Within r2SCAN meta-GGA, AlAg4Mg2Ba (R-3m) is found to have a mean Bader charge (Ba) of 1.22 e, a mean Bader charge (Mg) of 1.45 e, a mean Bader charge (Ag) of -1.26 e and a mean Bader charge (Al) of 0.94 e.